Formula, Space group, Case, Theory, Remark, Result, experiment
Pt2PdFe3, "Imma, orthorhombic", -, r2SCAN, -, stiffness coefficient c44 102 GPa; stiffness coefficient c55 135 GPa; stiffness coefficient c66 99.5 GPa, -
TeF4 (tellurium tetrafluoride), "P2_12_12_1, orthorhombic", -, r2SCAN, signs depend on the cell's orientation, second-order NLO tensor element d14 -0.71 pm/V, -
monolayer SnSe2 on Cu(111), -, -, r2SCAN+rVV10, -, unrelaxed work of separation W_sep 1.81 J/m^2; interface distance d 2.06 Å; WF of the contact 4.96 eV; sheet-induced vacuum level shift 0.0514 eV, -
a-Ge22Sb22Se56 (at.%), -, -, r2SCAN with HSE06's shift, "a learned potential made the glass; this method failed a lab check: Tauc gap, between like materials", theoretical Tauc band gap 1.184 eV, -
La3MgAlS7, P63, "interstitial H, in the growth that favours it most", r2SCAN with HSE06 band edges, further charges may be stable, defect formation energy of the +1 charge state for EF at the valence band edge -0.15 eV; defect formation energy of the -1 charge state for EF at the valence band edge 3.70 eV, -
AlOCl (aluminum oxychloride), "Pca2_1, orthorhombic", -, r2SCAN+rVV10, -, formation energy relative to the convex hull 40 meV/atom; cohesive energy 5.29 eV per atom; crystal density 2.37 g/cc, "AlOCl (Pmmn): density = 2.6 g/cm³ (powder, X-ray density, X-ray diffraction)"
SnIn3Y2Te6, "C2/m, monoclinic", -, r2SCAN+rVV10, -, occupation n_4d per Y atom 1.9; occupation n_5s per In atom 1.7; mean energy of the filled indium 5s states measured from the Fermi level -3.60 eV; occupation n_5p per In atom 1.3; occupation n_5s per Sn atom 1.9; mean energy of the filled tin 5s states measured from the Fermi level -6.06 eV, -
NaK2N9, "C2/m, monoclinic", -, PBEsol, -, isotropic aggregate VP 3.927 km s⁻¹; aggregate shear-wave velocity VS 1.727 km s⁻¹; Debye temperature from elastic constants 221.2 K, -
BiCa3I3, "Pmmm, orthorhombic", -, r2SCAN+rVV10, -, theoretical direct band gap 1.35 eV, -
OsBaK2O4, "I-4m2, tetragonal", -, r2SCAN, -, ΔHf -1.83 eV per atom, -
Pd6Pt2Al, P42/mnm, -, r2SCAN, -, R at λ = 450 nm 62 %; R at λ = 550 nm 67 %; R at λ = 633 nm 71 %; R at λ = 650 nm 71 %, -
GaCuBeSe3, "Cm, monoclinic", ordered Cm structure with 57% unlike-atom pairs, optB86b-vdW, doubtful: it includes the strain energy of another functional's geometry, ΔHf -0.52 eV per atom, -